DFT results

Calculations on ordered CaIn0.5Ga0.5N (P4mm, #99) with AM05 yield a unit cell volume of 100.5 Å³, a number of atoms in the cell of 6 and a volume per atom of 16.75 Å³.
Calculations on HgSiSe (Pmn21, #31) with HSE06 (remark: doubtful: it relaxed to a cell whose proportions differ from the given one's by over 8%) yield a unit cell volume of 158.8 Å³, a number of atoms in the cell of 6 and a volume per atom of 26.46 Å³.
With r²SCAN, we obtain for SrZrF6 (Cmme, #67) a cell volume of 440.6 Å³, a number of atoms in the cell of 32 and a volume per atom of 13.77 Å³.
Calculations on SbAl4PAs4 (Imm2, #44) with r²SCAN yield a unit-cell volume of 485.7 Å³, a number of formula units Z of 2 and a volume per atom of 24.29 Å³.
With r2SCAN+rVV10, we obtain for NaTlGa2Cl8 (R-3, #148) a unit-cell volume (hexagonal axes, 36 atoms) of 936.4 Å³ and a volume per atom of 26.01 Å³.
With r²SCAN, we obtain for RbMoO3F (P21, #4) a cell volume V of 199.4 Å³, a number of atoms in the cell of 12 and a volume per atom of 16.62 Å³.
With r²SCAN, we obtain for La3Th4Pt3 (P63mc) a volume of the unit cell of 584.6 Å³ and a number of formula units Z of 2.
With r²SCAN, we obtain for BaN6 (P21/m, #11) a volume of the conventional unit cell of 227.5 Å³ and a number of atoms in the cell of 14.
With r²SCAN, we obtain for YCo3Ga2 (P6/mmm, #191) a unit cell volume (Z = 3) of 266.6 Å³.
With PBEsol, we obtain for Ga3Al5N7P (P3m1) a unit-cell volume (Z = 1) of 188.0 Å³.
With r²SCAN, we obtain for Ni5PtZn2 (I4/mmm) a unit-cell volume (Z = 2) of 188.6 Å³.
With PBE, we obtain for BP (P-6m2, #187) a unit cell volume of 20.91 Å³, a number of formula units Z of 1 and a volume per atom of 10.46 Å³.
Calculations on ZnAl2SnN4 (Cm, #8) with r²SCAN yield a unit cell volume of 379.4 Å³ and a number of formula units Z of 4.
With HISS, we obtain for CaInAlGe2 (P3m1, #156) a volume of the conventional unit cell of 116.5 Å³ and a number of formula units Z of 1.
With r2SCAN+rVV10, we obtain for Fe2CoNi (Imm2) a unit cell volume (Z = 2) of 89.69 Å³.
With PBEsol, we obtain for LaYGa2 (I4/mmm, #139) a unit cell volume (Z = 2) of 190.0 Å³.
With r2SCAN+rVV10, we obtain for Cu2AuGaTe4 (I-42m, #121) a unit-cell volume of 429.4 Å³ and a number of formula units Z of 2.
Calculations on AgInSe2 (R-3m, #166) with PBEsol yield a volume of the conventional unit cell (hexagonal axes, 12 atoms) of 259.9 Å³.
Calculations on SrW4O12 (Im-3m, #229) with r2SCAN+rVV10 yield a cell volume V of 451.5 Å³ and a number of atoms in the cell of 34.
Calculations on ordered Ga0.25Al0.75N (P3m1, #156) with LDA yield a conventional cell volume of 83.02 Å³ and a number of atoms in the cell of 8.
With PBEsol, we obtain for HfNbCN (I41md) a unit cell volume of 180.7 Å³ and a number of formula units Z of 4.
Calculations on RuPd (P4/mmm) with r²SCAN yield a volume of the unit cell of 28.41 Å³ and a number of formula units Z of 1.
With r²SCAN, we obtain for YNi2Zn10 (Cmcm, #63) a unit cell volume (Z = 4) of 747.8 Å³.
With PBE, we obtain for NiHgZn2 (P4/mmm, #123) a volume of the unit cell (Z = 1) of 63.44 Å³.
Calculations on BaRuZnGe2 (I-4m2) with r²SCAN yield a volume of the conventional unit cell of 219.8 Å³ and a number of formula units Z of 2.
Calculations on GeSi3 (P3m1) with LDA yield a volume of the unit cell of 81.74 Å³ and a number of formula units Z of 1.
Calculations on Na3InCl6 (R-3, #148) with WC yield a cell volume (hexagonal axes, 30 atoms) of 777.1 Å³.
With PBEsol, we obtain for ordered Sc0.75Al0.25N (P-43m, #215) a volume of the unit cell (8 atoms) of 105.7 Å³.
With r²SCAN, we obtain for TaCo8 (P-31m, #162) a unit cell volume (9 atoms) of 104.6 Å³.
Calculations on Na3Pr2NdSe6 (C2/m) with r2SCAN+rVV10 yield a unit cell volume (Z = 2) of 652.1 Å³.
With r²SCAN, we obtain for Hf2TeSe7 (Pm, #6) a unit cell volume of 257.6 Å³ and a number of formula units Z of 1.
Calculations on NbW3Se5Te3 (Cm, #8) with rev-vdW-DF2 yield a unit cell volume (Z = 2) of 560.5 Å³ and a volume per atom of 23.35 Å³.